First-principles data

Mg2VN3 (space group #36)
functional: r2SCAN
r2SCAN work of adhesion to Ag(001): 0.69 J/m^2
r2SCAN interface energy with Ag(001): 1.68 J/m^2
ratio of work of adhesion to work of cohesion for the interface with Ag(001) (DFT-r2SCAN): 0.35